Calculated properties

With r²SCAN, we obtain for LuNiC2 in Amm2 a volume of the conventional unit cell (Z = 2) of 91.36 Å³.

Calculations on Lu6In5SbO18 in Cm with r2SCANh yield a volume of the conventional unit cell (60 atoms) of 816.0 Å³ and a volume per atom of 13.60 Å³.

With r²SCAN, we obtain for Ta2W3 in R-3m a volume of the conventional unit cell (hexagonal axes, Z = 3) of 248.5 Å³ and a volume per atom of 16.56 Å³.

With HSE06, we obtain for barium thiosilicate in P2_1/m a volume of the conventional unit cell (14 atoms) of 383.3 Å³.

Calculations on BaCaSn2O6 in Fm-3m with PET-OMat-S (machine-learned potential) yield a volume of the conventional unit cell of 563.8 Å³, a number of formula units Z of 4 and a volume per atom of 14.10 Å³.

Calculations on body-centered cubic vanadium with r²SCAN yield a volume of the conventional unit cell (2 atoms) of 26.63 Å³.

Calculations on Pd6Pb2B in Fm-3m with r²SCAN yield a volume of the conventional unit cell (Z = 4) of 580.3 Å³ and a volume per atom of 16.12 Å³.

With r2SCAN+rVV10, we obtain for Ga4SnSb2Te in I-42m a volume of the conventional unit cell (Z = 2) of 463.4 Å³.

With r²SCAN, we obtain for Mg9W12(OH)2S24Cl16 in P3 a volume of the conventional unit cell of 1358 Å³ and a number of atoms in the cell of 65.

With N12, we obtain for In2Ga2AsP3 in Pmm2 a volume of the conventional unit cell of 183.7 Å³, a number of formula units Z of 1 and a volume per atom of 22.97 Å³.

With r2SCAN-L, we obtain for BaSm2O3 in P-3m1 a volume of the conventional unit cell (Z = 1) of 103.8 Å³.

Calculations on silver metagermanate in P2_12_12_1 with HSE06 yield a volume of the conventional unit cell of 352.8 Å³ and a number of atoms in the cell of 24.

Calculations on Co4Ag3 in R-3m with SevenNet-l3i5 (machine-learned potential) yield a volume of the conventional unit cell (hexagonal axes, Z = 3) of 294.1 Å³.

Calculations on ZnAu2Sn in Fm-3m with vdW-DF-cx yield a volume of the conventional unit cell of 298.3 Å³ and a number of atoms in the cell of 16.

With PBEsol, we obtain for Li2RaGeSe4 in I-42m a volume of the conventional unit cell of 415.5 Å³ and a number of formula units Z of 2.

With optPBE-vdW, we obtain for Pb3Ge3Si2 in Pmm2 a volume of the conventional unit cell of 240.5 Å³ and a number of atoms in the cell of 8.